Computed values

Formula; Theory; Remark; Ideal work of separation [J/m^2]
hexagonal NiSb(0001)/4H-CdBr2(0001) [4H polytype] interface; r²SCAN+rVV10; this method failed a lab check: work of separation; 0.917